Simulation summary

formula; space group; functional; result
Sc3Hf4N8; C2/m; r2SCAN; "shear modulus G 168 GPa; tensile modulus 403 GPa"
Pt2Si; P-62m; r2SCAN; "misfit strain for the best symmetry-preserving match to ZnO(0001) 0.00 %; MCIA on ZnO(0001) (mismatch ≤ 2%) 36 Å²; ε_misfit for the best simple lattice match to ZnO(0001) without symmetry breaking 0.00 %; strain ε at the optimal simple lattice match with ZnO(0001) 0.00 %"
Sc6CoRu; I4/mmm; r2SCAN; "absorptive part of the interband relative permittivity at 0.5 eV 47; absorptive part of the interband relative permittivity at 0.75 eV 32; absorptive part of the interband relative permittivity at 1 eV 30; absorptive part of the interband relative permittivity at 1.25 eV 22; absorptive part of the interband relative permittivity at 1.5 eV 16; absorptive part of the interband relative permittivity at 2 eV 16"
Pd2SnSb; P-6m2; r2SCAN; "unscreened intraband plasma energy 6.40 eV; lowest unscreened intraband plasma energy over electric-field directions 5.75 eV; lowest volume plasmon energy Ep 14.99 eV; quasi-static Q_LSPR (−ε1/ε2) at 633 nm 0.68; solar absorptance αs (opaque) 32 %; VLT (10 nm film) 28 %"